Simulation summary

RbSb2Se4 in P-1; r²SCAN + spin-orbit coupling (remark: The undoped crystal's own electrons and holes change the coefficient by 10 μV/K or more up to 10¹⁸ per cm³ at 900 K, and the second set's often at heavier doping and lower temperature too. Those values hang on the gap, and on giving electrons and holes the same relaxation time. r2SCAN usually makes a gap too narrow. HSE06 gives these bands a gap of 1.56 eV); σ/τ (undoped, best-conducting axis, 600 K): 0.00012 ×10¹⁸ per Ω m s; σ/τ (undoped, best-conducting axis, 900 K): 0.0095 ×10¹⁸ per Ω m s; undoped electrical conductivity over relaxation time along the second principal axis at 600 K: 5.1e-05 ×10¹⁸ per Ω m s; undoped electrical conductivity over relaxation time along the second principal axis at 900 K: 0.0048 ×10¹⁸ per Ω m s; σ3/τ (undoped, 600 K): 2.3e-05 ×10¹⁸ per Ω m s; σ3/τ (undoped, 900 K): 0.0020 ×10¹⁸ per Ω m s
Rh3Bi2S2 in C2/m; r²SCAN + spin-orbit coupling (remark: The undoped crystal's own electrons and holes change the coefficient by 10 μV/K or more up to 10²¹ per cm³ at 300 K, up to 10²¹ at 600 K and up to 10²¹ at 900 K, and the second set's often at heavier doping and lower temperature too. Those values, of which some even have their sign reversed, hang on the overlap, and on giving electrons and holes the same relaxation time. r2SCAN can close a real gap); intrinsic conductivity normalised by the relaxation time τ at 300 K: 82 ×10¹⁸ per Ω m s; intrinsic conductivity normalised by the relaxation time τ at 600 K: 81 ×10¹⁸ per Ω m s; intrinsic conductivity normalised by the relaxation time τ at 900 K: 79 ×10¹⁸ per Ω m s